First-principles data

## tetragonal AuSrGe3 [I4mm]
optB88-vdW results
softest optical mode frequency at q = 0 (negative if unstable): 59.81 cm⁻¹

## tetragonal Ir2FeCr [I-4m2]
r²SCAN results
softest optical mode frequency at q = 0 (negative if unstable): 122.8 cm⁻¹

## rhombohedral SnSi8C [R3m]
r²SCAN results
softest optical mode frequency at q = 0 (negative if unstable): 59.20 cm⁻¹

## Al4S4TeSe [Imm2]
GGA-PBEsol results
softest optical mode frequency at q = 0 (negative if unstable): 54.94 cm⁻¹
⟨ε_∞⟩: 5.398
static refractive index n(0) averaged over directions: 2.323